TeO3 (tellurium trioxide) (R-3c, no. 167) by r2SCAN+rVV10 => volume of the conventional unit cell (hexagonal axes, Z = 6) 272.4 Å³